Simulation summary

[r²SCAN+U] tetragonal CrFeTeO6 [P4_2nm]: theoretical density = 5.76 g/cc, signed distance to the hull of all other phases (positive above) = 2 meV atom⁻¹